Task: estimate the r²SCAN with HSE06 band edges result for antisite mercury on the copper sublattice in wurtzstannite Cu2HgGeS4 (at the chemical potential limit most favorable to the defect) (remark: further charges may be stable).
Answer: energy of formation for net charge +1 with the electron chemical potential at the VBM -0.16 eV and energy of formation for net charge 0 with the electron chemical potential at the VBM 1.01 eV